First-principles data

Within r2SCAN+rVV10, C2H9Cl2N5 (space group P21/c) is found to have a volume of the unit cell of 688.3 Å³ and a number of atoms in the cell of 72. Within r²SCAN, LaRhAl6 (space group P4/mmm) is found to have a volume of the unit cell of 154.2 Å³, a number of formula units Z of 1 and a volume per atom of 19.27 Å³. Na$_{3}$LiF$_{4}$ (space group Pm-3m, cubic) was studied in SevenNet-0+D3(BJ) (machine-learned potential), where its volume of the unit cell equals 91.91 Å³ and its number of formula units Z equals 1. Ga$_{3}$N$_{2}$Sb (space group P3m1, trigonal) was studied in GGA-PBEsol, where its volume of the unit cell (12 atoms) equals 193.6 Å³ and its volume per atom equals 16.13 Å³.